Calculated properties

## rhombohedral Ga4B3As7 (space group R3m), -2% isotropic strain within the (0001) plane
hybrid DFT (HSE06) results
strain normal to the (0001) plane: 0.731 %

## trigonal LaTiTaO6 (space group P-31c), +0.5% isotropic strain within the (0001) plane
DFT (r2SCAN) results
strain normal to the (0001) plane: -0.564 %

## 2H-TaS2 (space group P63/mmc), +0.5% biaxial strain in the (0001) plane
r²SCAN+D3(BJ) results
strain normal to the (0001) plane: -0.130 %